Pb5STe4 (Immm, orthorhombic) by r²SCAN => volume of the unit cell 664.4 Å³, number of formula units Z 2